{"formula": "spinel CdS4Y2", "xc": "a calculation of effective masses (r2SCAN on HSE06's structure, without spin-orbit coupling)", "electron density-of-states effective mass [m₀]": 0.27, "DOS effective mass m_d* for holes [m₀]": 2.80, "average effective mass of holes [m₀]": 1.10, "minimum energy separation to the next conduction band for states near the CBM [eV]": 1.11, "smallest principal value of the conduction-band effective mass tensor [m₀]": 0.28, "m*_e along the heaviest axis [m₀]": 0.28}